DFT results

r²SCAN+D3(BJ) predicts that trigonal NbW2S8 [P-3m1] has a unit cell volume of 265.7 Å³, a number of formula units Z of 1 and a volume per atom of 24.15 Å³.

HSE06 hybrid DFT gives TiTaVC2 [C2] a unit cell volume of 118.4 Å³, a number of atoms in the cell of 10 and a volume per atom of 11.84 Å³.